DFT-r2SCAN run on ZrZnGaAl [Pmmm] finished: formation enthalpy = -0.52 eV atom⁻¹
DFT-r2SCAN run on HfCuSi [Pnma] finished: formation enthalpy = -0.64 eV atom⁻¹
r2SCAN+rVV10 run on C10H8Br2Cl2CuN2 [P21/c] finished: formation enthalpy = -0.10 eV atom⁻¹
r2SCAN+U run on Na2InCrO4 [P2/m] finished: formation enthalpy = -2.07 eV atom⁻¹
DFT-HSE06 run on PdPtGe [F-43m] (remark: doubtful: it includes the strain energy of another functional's geometry) finished: formation enthalpy = -0.57 eV atom⁻¹
PET-OMat-S (machine-learned potential) run on ScPtPd2 [P4/mmm] finished: formation enthalpy = -0.92 eV atom⁻¹
r2SCAN+rVV10 run on RbHg2UCl6 [P-3m1] finished: formation enthalpy = -1.60 eV atom⁻¹
DFT-r2SCAN run on CuZnAlSe3 [Cm] finished: formation enthalpy = -0.74 eV atom⁻¹
DFT-r2SCAN run on Sc6AlP2Se3 [C2/m] finished: formation enthalpy = -1.53 eV atom⁻¹
revTPSS run on B19 TiPd [Pmma] finished: formation enthalpy = -0.54 eV atom⁻¹
PET-OMat-S (machine-learned potential) run on Mg8S5Se2Te [P3m1] finished: formation enthalpy = -1.28 eV atom⁻¹
r2SCAN+rVV10 run on NiSnSb2S6 [P-31m] finished: formation enthalpy = -0.28 eV atom⁻¹